DFT results

formula, space group, functional, result, expt.
Sc4AgAu2Ga, R-3m, r2SCAN, shear modulus 37.9 GPa; Young's modulus 101 GPa; Poisson ratio 0.33; density 8.05 g/cm³; hydrostatic bulk modulus 101 GPa; universal anisotropy index 1.1, -
C₄H₄O₂, P1̄, r2SCAN+rVV10, shear modulus 5.6 GPa; Young's modulus 14.8 GPa; Poisson ratio 0.32; density 1.46 g/cm³; hydrostatic bulk modulus 11.8 GPa; universal anisotropy index 6.0, -
Ba₂MoO₃F₄, Cc, r2SCAN, shear modulus 27.9 GPa; Young's modulus 73.1 GPa; Poisson ratio 0.31; density 5.25 g/cm³; hydrostatic bulk modulus 63.2 GPa; universal anisotropy index 0.28, -
HfZrCr₄, F222, r2SCAN, shear modulus 61.8 GPa; Young's modulus 143 GPa; Poisson ratio 0.16; density 8.18 g/cm³; hydrostatic bulk modulus 69.8 GPa; universal anisotropy index 0.12, -
Ni3Ga4, Ia-3d, r2SCAN, shear modulus 71.2 GPa; Young's modulus 185 GPa; Poisson ratio 0.30; density 8.29 g/cm³; hydrostatic bulk modulus 155 GPa; universal anisotropy index 0.08, -
Fe₃Rh₄, I4/mmm, r2SCAN, shear modulus 89.5 GPa; Young's modulus 235 GPa; Poisson ratio 0.32; density 10.2 g/cm³; hydrostatic bulk modulus 212 GPa; universal anisotropy index 0.99, -
CuFeSeS, Pmm2, r2SCAN, shear modulus 24 GPa; Young's modulus 65 GPa, -
Ba₄InTaO₈, Cmmm, r2SCAN, shear modulus 53 GPa; Young's modulus 137 GPa, -
C-type AlP3O9, Cc, r2SCAN, shear modulus 65.3 GPa; Young's modulus 149 GPa; Poisson ratio 0.14; density 2.94 g/cm³; hydrostatic bulk modulus 68.7 GPa; universal anisotropy index 0.24, "density 2.9 g/cm³ (monoclinic, single crystal, direct density measurement)"
SrPbHgO₂Cl₂, Cm, r2SCAN, shear modulus 16.0 GPa; Young's modulus 42.6 GPa; Poisson ratio 0.33; density 6.43 g/cm³; hydrostatic bulk modulus 42.4 GPa; universal anisotropy index 0.39, -
Sr₄Pt₂Ag, R3̄m, r2SCAN, shear modulus 15.9 GPa; Young's modulus 42.2 GPa; Poisson ratio 0.32; density 6.89 g/cm³; hydrostatic bulk modulus 40.1 GPa; universal anisotropy index 0.65, -
Ti₅Co₆Cu, Immm, r2SCAN, shear modulus 86.7 GPa; Young's modulus 221 GPa; Poisson ratio 0.28; density 7.11 g/cm³; hydrostatic bulk modulus 165 GPa; universal anisotropy index 0.12, -